Simulation summary

| Crystal | Space group | Method | Unit cell volume [Å³] | Number of formula units Z |
|---|---|---|---|---|
| Th3Pd3As4 | I-43d | r2SCAN+rVV10 | 854.8 | 4 |